| formula | space group | theory | remark | net magnetisation per formula unit [Bohr magnetons] |
|---|---|---|---|---|
| neptunium trichloride (NpCl3) | P63/m, No. 176 | DFT (PBEsol) | other calculations of this phase find no net moment | 4.0 |
| Sr6Zr2SnO10S2 | P-1 | r2SCAN meta-GGA | - | 0.00 |